First-principles data

1. HfCo2B2 (No. 139): r2SCAN meta-GGA formation energy -0.6 eV per atom
2. Gd2BiO2(101)/Na2Se(110): r2SCAN+rVV10 (remark: this method failed a lab check: work of separation) work of separation 0.67 J/m²
3. Ba2BiGa11O20 (Cm): r2SCAN meta-GGA shear modulus 51 GPa, Young's modulus 130 GPa
4. CsCmTe4 (No. 125): r2SCAN+rVV10 hole mass (in the ab plane) 0.37 m_e